Calculated properties

r2SCAN+rVV10 with HSE06 band edges predicts that a γ-Sr2GeSe4 (010)/cubic BaSnO3 (110) heterostructure has a valence-band edge of Sr2GeSe4 above that of BaSnO3 of 2.56 eV and a conduction-band edge of Sr2GeSe4 above that of BaSnO3 of 2.60 eV.